[r2SCAN+rVV10] rhombohedral Ba2GaAl (space group No. 160): layer strain when freed = 0.4 %, layer spacing in the crystal = 9.19 Å, shortest contact between layers = 5.07 Å